Crystal  Symmetry  Method  Remark  Result
MgCdHgTe3 (magnesium cadmium mercury telluride)  Cm, No. 8  DFT-r2SCAN  -  volume of the conventional unit cell (12 atoms) 417.8 Å³; volume per atom 34.82 Å³
LiSrAs  P63/mmc  r²SCAN+rVV10  -  volume of the conventional unit cell (Z = 2) 140.8 Å³
CoCu2SiSe4  I-42m, No. 121  HISS  not the ground state  volume of the conventional unit cell 339.0 Å³; number of atoms in the cell 16
La3Au3Bi4 intermetallic  I-43d, No. 220  r²SCAN+rVV10  -  volume of the conventional unit cell (40 atoms) 1104 Å³; volume per atom 27.59 Å³
K2Na3TlCl6 (potassium sodium thallium chloride)  C2/m, No. 12  r²SCAN+rVV10  -  volume of the conventional unit cell (Z = 2) 623.8 Å³; volume per atom 25.99 Å³
Bi4GeSe4  P-3m1  r²SCAN+D4  -  volume of the conventional unit cell 262.4 Å³; number of formula units Z 1
KLi3Br4  Pm-3m  DFT-PBE  -  volume of the conventional unit cell 212.0 Å³; number of formula units Z 1
PbLu15W7TcO48  P1, No. 1  r²SCANh  -  volume of the conventional unit cell 856.1 Å³; number of formula units Z 1